First-principles data

* trigonal LaAu2ZnGa2 (P-3m1): r²SCAN+SOC conventional cell volume (6 atoms) 119.6 Å³
* triclinic In6N2P2SbAs (P1): DFT-HSE06 conventional cell volume (12 atoms) 280.3 Å³